First-principles data

According to r²SCAN, Ag₂BiScSe₄ [P2/m, No. 10] has a shear modulus of 19.3 GPa, a Young modulus of 52.5 GPa, a Poisson coefficient of 0.36, a density of 6.93 g/cm³, a bulk modulus −V(∂P/∂V) of 62.8 GPa and a universal anisotropy factor AU of 1.3.

At the r²SCAN level, Ba2RuOF6 [Cc] shows a shear modulus of 33.0 GPa, a Young modulus of 84.8 GPa, a Poisson coefficient of 0.28, a density of 5.41 g/cm³, a bulk modulus −V(∂P/∂V) of 61.5 GPa and a universal anisotropy factor AU of 1.2.